Computed values

cubic ordered Si0.625Ge0.375 (No. 215)
functional: Tersoff (force field)
unit cell volume: 167.6 Å³
number of atoms in the cell: 8